Ga$_3$Hf$_4$Pt (space group Pmm2); r2SCAN; plasma frequency 3.24 eV; rms Fermi velocity 3.89 ×10⁵ m/s; resistivity times mean free path 19.3 ×10⁻¹⁶ Ω m²; lowest plasma frequency 1.91 eV; highest plasma frequency 4.07 eV; resistivity times mean free path along best axis 12.3 ×10⁻¹⁶ Ω m²
ZnSc11W12O48 (space group P1); r²SCAN+U (remark: the magnetic order is undecided); net moment 0.01 μB/atom